When La3Al5 in Cmcm is calculated with DFT-r2SCAN, the mean Bader basin volume (La) is 25.6 Å³ and the mean Bader basin volume (Al) is 26.6 Å³.
When Y$_4$HfAs$_5$ in I4/m is calculated with DFT-r2SCAN, the mean Bader basin volume (Y) is 15.3 Å³, the mean Bader basin volume (Hf) is 15.1 Å³ and the mean Bader basin volume (As) is 31.6 Å³.
When C4H10INO in P21/c is calculated with r2SCAN+rVV10, the mean Bader basin volume (C) is 7.8 Å³, the mean Bader basin volume (H) is 5.8 Å³, the mean Bader basin volume (O) is 13.9 Å³, the mean Bader basin volume (N) is 10.2 Å³ and the mean Bader basin volume (I) is 54.1 Å³.
We ran DFT-r2SCAN on Ra2YAg5S6 in C2/m and found that its mean Bader basin volume (Ag) is 20.1 Å³, its mean Bader basin volume (Ra) is 29.6 Å³, its mean Bader basin volume (Y) is 14.9 Å³ and its mean Bader basin volume (S) is 26.9 Å³.
When Ba3PN in P63/mmc is calculated with r2SCAN+rVV10, the mean Bader basin volume (Ba) is 27.5 Å³, the mean Bader basin volume (P) is 45.6 Å³ and the mean Bader basin volume (N) is 16.4 Å³.
We ran r2SCAN+U on Fe2O(PO4) in C2/c and found that its mean Bader basin volume (Fe) is 8.4 Å³, its mean Bader basin volume (P) is 2.7 Å³ and its mean Bader basin volume (O) is 14.1 Å³.
We ran r2SCAN+rVV10 on Cs$_3$Y$_3$NpSe$_8$ in R$\bar{3}$m and found that its mean Bader basin volume (Cs) is 37.8 Å³, its mean Bader basin volume (Y) is 15.3 Å³, its mean Bader basin volume (Np) is 20.3 Å³ and its mean Bader basin volume (Se) is 38.5 Å³.
When K$_2$In$_3$GaI$_6$ in C2/m is calculated with r2SCAN+rVV10, the mean Bader basin volume (K) is 22.3 Å³, the mean Bader basin volume (In) is 32.8 Å³, the mean Bader basin volume (Ga) is 26.2 Å³ and the mean Bader basin volume (I) is 53.3 Å³.
When BaAg$_2$Zn in R3m is calculated with DFT-r2SCAN, the mean Bader basin volume (Ba) is 31.0 Å³, the mean Bader basin volume (Ag) is 26.6 Å³ and the mean Bader basin volume (Zn) is 21.6 Å³.
When Tl$_4$Cd$_3$F$_{10}$ in I4/mmm is calculated with DFT-r2SCAN, the mean Bader basin volume (Tl) is 29.0 Å³, the mean Bader basin volume (Cd) is 13.4 Å³ and the mean Bader basin volume (F) is 14.7 Å³.
We ran DFT-r2SCAN on FeRuRhSn in F-43m and found that its mean Bader basin volume (Fe) is 10.8 Å³, its mean Bader basin volume (Ru) is 17.1 Å³, its mean Bader basin volume (Rh) is 17.0 Å³ and its mean Bader basin volume (Sn) is 14.9 Å³.
We ran r2SCAN+rVV10 on TaS$_2$I$_2$ in P$\bar{1}$ and found that its mean Bader basin volume (Ta) is 13.3 Å³, its mean Bader basin volume (S) is 24.2 Å³ and its mean Bader basin volume (I) is 40.6 Å³.
We ran r2SCAN+rVV10 on InSnCl3 in R3c and found that its mean Bader basin volume (In) is 31.0 Å³, its mean Bader basin volume (Sn) is 24.6 Å³ and its mean Bader basin volume (Cl) is 30.7 Å³.
We ran DFT-r2SCAN on U$_3$Rh$_4$Sn$_{13}$ in Pm$\bar{3}$n and found that its mean Bader basin volume (U) is 23.1 Å³, its mean Bader basin volume (Rh) is 20.3 Å³ and its mean Bader basin volume (Sn) is 23.6 Å³.
When Ca$_2$IrCu$_3$Ga$_4$ in P$\bar{4}$m2 is calculated with DFT-r2SCAN, the mean Bader basin volume (Ca) is 13.5 Å³, the mean Bader basin volume (Ir) is 24.4 Å³, the mean Bader basin volume (Cu) is 17.1 Å³ and the mean Bader basin volume (Ga) is 17.7 Å³.
We ran DFT-r2SCAN on MgPt$_7$ in Fm$\bar{3}$m and found that its mean Bader basin volume (Mg) is 4.9 Å³ and its mean Bader basin volume (Pt) is 16.7 Å³.
When Cs$_2$Mo$_5$O$_{16}$ in C2/c is calculated with DFT-r2SCAN, the mean Bader basin volume (Cs) is 36.5 Å³, the mean Bader basin volume (Mo) is 9.4 Å³ and the mean Bader basin volume (O) is 15.3 Å³.
When Cs$_3$Na$_2$CuAs$_2$ in P6$_3$/mmc is calculated with r2SCAN+rVV10, the mean Bader basin volume (Cs) is 39.9 Å³, the mean Bader basin volume (Na) is 13.3 Å³, the mean Bader basin volume (Cu) is 24.1 Å³ and the mean Bader basin volume (As) is 49.6 Å³.
We ran DFT-r2SCAN on Cs$_2$Ga$_3$ in I4/mmm and found that its mean Bader basin volume (Cs) is 37.4 Å³ and its mean Bader basin volume (Ga) is 28.5 Å³.
We ran DFT-r2SCAN on Ba$_6$ON$_2$F$_3$ in C2/m and found that its mean Bader basin volume (Ba) is 27.0 Å³, its mean Bader basin volume (O) is 17.0 Å³, its mean Bader basin volume (N) is 19.9 Å³ and its mean Bader basin volume (F) is 16.0 Å³.
We ran r2SCAN+rVV10 on (H$_3$O)UVO$_6$ in P2$_1$/c and found that its mean Bader basin volume (U) is 14.1 Å³, its mean Bader basin volume (V) is 7.1 Å³, its mean Bader basin volume (O) is 15.8 Å³ and its mean Bader basin volume (H) is 1.4 Å³.
When Ta3NbOs2 in Cmmm is calculated with DFT-r2SCAN, the mean Bader basin volume (Ta) is 14.0 Å³, the mean Bader basin volume (Nb) is 15.2 Å³ and the mean Bader basin volume (Os) is 20.7 Å³.
When Ba(OH)$_2$·H$_2$O in Pmc2$_1$ is calculated with r2SCAN+rVV10, the mean Bader basin volume (Ba) is 24.0 Å³, the mean Bader basin volume (O) is 16.9 Å³ and the mean Bader basin volume (H) is 2.1 Å³.
When CsSb$_2$ in C2/m is calculated with r2SCAN+rVV10, the mean Bader basin volume (Cs) is 40.0 Å³ and the mean Bader basin volume (Sb) is 39.5 Å³.
We ran DFT-r2SCAN on RaSr3Zr4O12 in Amm2 and found that its mean Bader basin volume (Ra) is 24.1 Å³, its mean Bader basin volume (Sr) is 16.9 Å³, its mean Bader basin volume (Zr) is 9.9 Å³ and its mean Bader basin volume (O) is 14.3 Å³.
When SrAg2Zn3 in P6/mmm is calculated with DFT-r2SCAN, the mean Bader basin volume (Sr) is 19.1 Å³, the mean Bader basin volume (Ag) is 21.2 Å³ and the mean Bader basin volume (Zn) is 18.6 Å³.
When Ca2Co2Ge2N in C2/m is calculated with DFT-r2SCAN, the mean Bader basin volume (Ca) is 13.0 Å³, the mean Bader basin volume (Co) is 14.0 Å³, the mean Bader basin volume (Ge) is 23.2 Å³ and the mean Bader basin volume (N) is 13.8 Å³.
When NiMnSbO6 in P-31c is calculated with r2SCAN+U, the mean Bader basin volume (Ni) is 8.9 Å³, the mean Bader basin volume (Mn) is 6.5 Å³, the mean Bader basin volume (Sb) is 8.9 Å³ and the mean Bader basin volume (O) is 11.6 Å³.
When InGa2Te4 in P-42m is calculated with r2SCAN+rVV10, the mean Bader basin volume (In) is 24.7 Å³, the mean Bader basin volume (Ga) is 20.0 Å³ and the mean Bader basin volume (Te) is 41.3 Å³.
We ran r2SCAN+rVV10 on Ba$_2$PbTe$_3$ in Immm and found that its mean Bader basin volume (Ba) is 29.2 Å³, its mean Bader basin volume (Pb) is 29.8 Å³ and its mean Bader basin volume (Te) is 51.1 Å³.
When ZrTi$_2$Pd$_3$ in P4/mmm is calculated with DFT-r2SCAN, the mean Bader basin volume (Zr) is 15.0 Å³, the mean Bader basin volume (Ti) is 10.8 Å³ and the mean Bader basin volume (Pd) is 20.4 Å³.
We ran DFT-r2SCAN on marcasite-type FeP$_2$ and found that its mean Bader basin volume (Fe) is 9.5 Å³ and its mean Bader basin volume (P) is 14.1 Å³.